| compound | symmetry | case | method | result |
|---|---|---|---|---|
| Cu2MoSe4 | P-42m | Cu vacancy | r2SCAN+rVV10 with HSE06 band edges | acceptor ionization energy (0/-) 0.14 eV; (0/-) defect level below the bottom of the conduction band 1.21 eV |
| Zr₈C₃N₂ | C2/m, monoclinic | (001) surface, top layer half a layer of C, then 4 Zr | r²SCAN | surface energy γ 2.32 J m⁻² |
| W₂IrPt | I4/mmm, tetragonal | - | WC | density of states within about 0.2 eV of the Fermi energy 0.600 states/eV per atom; Fermi velocity averaged over the Fermi surface 5.150 10⁵ m/s |
| Fe₂As₃Se | Pm, monoclinic | - | r²SCAN | average volume per atom 15.7 A^3/atom |